Simulation summary

Formula & Space group & Theory & Result \\
\hline
In$_{5}$PtPdBa & #44 & r2SCAN & electrons per atom (filled shells, Ba 5p) 6.0; band centre from the Fermi level (filled shells, Ba 5p) -13.81 eV; electrons per atom (filled shells, Pd 4d) 9.3; band centre from the Fermi level (filled shells, Pd 4d) -3.33 eV; electrons per atom (filled shells, Pt 5d) 9.1; band centre from the Fermi level (filled shells, Pt 5d) -3.37 eV \\
Sc3Co7Ni2 & R-3m & r2SCAN & electrons per atom (filled shells, Sc 3d) 1.9; band centre from the Fermi level (filled shells, Sc 3d) -2.33 eV; electrons per atom (filled shells, Co 3d) 7.8; band centre from the Fermi level (filled shells, Co 3d) -2.70 eV; electrons per atom (filled shells, Ni 3d) 8.8; band centre from the Fermi level (filled shells, Ni 3d) -2.15 eV \\
Fe$_{3}$Tl$_{6}$Br$_{14}$ & #1 & r2SCAN+U+rVV10 & electrons per atom (filled shells, Tl 6s) 2.0; band centre from the valence band top (filled shells, Tl 6s) -3.47 eV; electrons per atom (filled shells, Tl 6p) 0.9; electrons per atom (filled shells, Fe 3d) 6.0; band centre from the valence band top (filled shells, Fe 3d) -5.29 eV; electrons per atom (filled shells, Br 4p) 5.4 \\
monoclinic Ga$_{2}$S$_{3}$ & #9 & r2SCAN & electrons per atom (filled shells, Ga 4s) 1.0; band centre from the valence band top (filled shells, Ga 4s) -7.77 eV; electrons per atom (filled shells, Ga 4p) 1.6; electrons per atom (filled shells, S 3p) 4.6; band centre from the valence band top (filled shells, S 3p) -2.79 eV \\
CaCoAgGe & P4/nmm & r2SCAN & electrons per atom (filled shells, Ge 4p) 3.4; band centre from the Fermi level (filled shells, Ge 4p) -3.15 eV \\
Bi$_{2}$La$_{3}$Ca & #115 & r2SCAN+rVV10 & electrons per atom (filled shells, Bi 6p) 3.8; band centre from the Fermi level (filled shells, Bi 6p) -2.56 eV \\
Ga$_{3}$Pd & #63 & r2SCAN & electrons per atom (filled shells, Pd 4d) 9.2; band centre from the Fermi level (filled shells, Pd 4d) -4.17 eV; electrons per atom (filled shells, Ga 4s) 1.1; band centre from the Fermi level (filled shells, Ga 4s) -6.19 eV; electrons per atom (filled shells, Ga 4p) 1.9; band centre from the Fermi level (filled shells, Ga 4p) -4.09 eV \\
VCrLaCaO$_{6}$ & #7 & r2SCAN+U & electrons per atom (filled shells, La 5d) 1.2; band centre from the valence band top (filled shells, La 5d) -4.16 eV; electrons per atom (filled shells, La 4f) 0.2; band centre from the valence band top (filled shells, La 4f) -3.06 eV; electrons per atom (filled shells, Cr 3d) 4.1; band centre from the valence band top (filled shells, Cr 3d) -2.83 eV \\
Au$_{3}$Pd$_{2}$Mg$_{2}$ & #12 & r2SCAN & electrons per atom (filled shells, Pd 4d) 9.6; band centre from the Fermi level (filled shells, Pd 4d) -2.51 eV; electrons per atom (filled shells, Au 5d) 9.8; band centre from the Fermi level (filled shells, Au 5d) -4.65 eV \\
VSrHTeO$_{6}$ & #14 & r2SCAN & electrons per atom (filled shells, Te 5p) 1.9; band centre from the valence band top (filled shells, Te 5p) -3.90 eV; electrons per atom (filled shells, O 2p) 4.9; band centre from the valence band top (filled shells, O 2p) -2.13 eV \\
ZnTbB$_{5}$O$_{10}$ & #14 & r2SCAN & electrons per atom (filled shells, O 2p) 4.9; band centre from the valence band top (filled shells, O 2p) -3.10 eV \\
MgYRbTe$_{3}$ & #11 & r2SCAN+rVV10 & electrons per atom (filled shells, Rb 4p) 6.0; band centre from the valence band top (filled shells, Rb 4p) -10.98 eV; electrons per atom (filled shells, Y 4d) 1.8; electrons per atom (filled shells, Te 5s) 1.8; band centre from the valence band top (filled shells, Te 5s) -10.09 eV; electrons per atom (filled shells, Te 5p) 5.0 \\
InRaSb & #62 & r2SCAN+rVV10 & electrons per atom (filled shells, In 5s) 1.3; band centre from the Fermi level (filled shells, In 5s) -5.77 eV; electrons per atom (filled shells, In 5p) 2.1; electrons per atom (filled shells, Sb 5s) 1.7; band centre from the Fermi level (filled shells, Sb 5s) -8.98 eV; electrons per atom (filled shells, Sb 5p) 4.3 \\
NbCuFr$_{2}$S$_{4}$ & #70 & r2SCAN+rVV10 & electrons per atom (filled shells, Cu 3d) 9.6; band centre from the valence band top (filled shells, Cu 3d) -1.97 eV; electrons per atom (filled shells, Nb 4d) 4.0; electrons per atom (filled shells, S 3p) 4.8; band centre from the valence band top (filled shells, S 3p) -2.50 eV \\
AgSeS & #10 & r2SCAN & electrons per atom (filled shells, Ag 4d) 9.7; band centre from the Fermi level (filled shells, Ag 4d) -4.19 eV; electrons per atom (filled shells, Se 4p) 4.3; band centre from the Fermi level (filled shells, Se 4p) -3.65 eV; electrons per atom (filled shells, S 3p) 4.4; band centre from the Fermi level (filled shells, S 3p) -3.80 eV \\
Ba$_{6}$SbP$_{2}$Cl$_{3}$ & #12 & r2SCAN+rVV10 & electrons per atom (filled shells, Ba 5p) 6.0; band centre from the valence band top (filled shells, Ba 5p) -13.33 eV; electrons per atom (filled shells, Sb 5s) 1.8; band centre from the valence band top (filled shells, Sb 5s) -7.47 eV; electrons per atom (filled shells, Sb 5p) 5.0; band centre from the valence band top (filled shells, Sb 5p) -0.65 eV \\
VCu4ZnAl2 & P4/mmm & r2SCAN & electrons per atom (filled shells, Al 3p) 3.0; band centre from the Fermi level (filled shells, Al 3p) -3.84 eV \\
PtRhGd & #74 & r2SCAN & electrons per atom (filled shells, Gd 5d) 2.1; band centre from the Fermi level (filled shells, Gd 5d) -2.99 eV; electrons per atom (filled shells, Gd 4f) 7.1; band centre from the Fermi level (filled shells, Gd 4f) -5.46 eV; electrons per atom (filled shells, Rh 4d) 8.3; band centre from the Fermi level (filled shells, Rh 4d) -2.53 eV \\
Ga$_{3}$PdSc$_{4}$ & #123 & r2SCAN & electrons per atom (filled shells, Sc 3d) 1.9; band centre from the Fermi level (filled shells, Sc 3d) -2.10 eV; electrons per atom (filled shells, Pd 4d) 9.3; band centre from the Fermi level (filled shells, Pd 4d) -3.72 eV; electrons per atom (filled shells, Ga 4s) 1.2; band centre from the Fermi level (filled shells, Ga 4s) -6.75 eV \\
MnInCl2F & P4/mmm & r2SCAN+U & electrons per atom (filled shells, Mn 3d) 5.2; band centre from the valence band top (filled shells, Mn 3d) -3.16 eV; electrons per atom (filled shells, In 5s) 1.9; band centre from the valence band top (filled shells, In 5s) -2.34 eV; electrons per atom (filled shells, In 5p) 0.6; band centre from the valence band top (filled shells, In 5p) -3.57 eV \\
CuCaSrBa$_{2}$ & #123 & r2SCAN & electrons per atom (filled shells, Ba 5p) 6.0; band centre from the Fermi level (filled shells, Ba 5p) -14.47 eV; electrons per atom (filled shells, Cu 3d) 9.9; band centre from the Fermi level (filled shells, Cu 3d) -3.15 eV \\
Ni$_{5}$Sr$_{6}$O$_{15}$ & #155 & r2SCAN+U & electrons per atom (filled shells, Ni 3d) 8.0; band centre from the valence band top (filled shells, Ni 3d) -3.98 eV; electrons per atom (filled shells, O 2p) 5.1; band centre from the valence band top (filled shells, O 2p) -2.76 eV \\
ScY$_{6}$La & #123 & r2SCAN & electrons per atom (filled shells, Sc 3d) 1.6; band centre from the Fermi level (filled shells, Sc 3d) -0.74 eV \\
HfMnSb$_{2}$O$_{8}$ & #65 & r2SCAN+U & electrons per atom (filled shells, Mn 3d) 5.1; band centre from the valence band top (filled shells, Mn 3d) -2.21 eV; electrons per atom (filled shells, Hf 5d) 1.7; band centre from the valence band top (filled shells, Hf 5d) -4.96 eV; electrons per atom (filled shells, Sb 5s) 0.7; band centre from the valence band top (filled shells, Sb 5s) -9.72 eV \\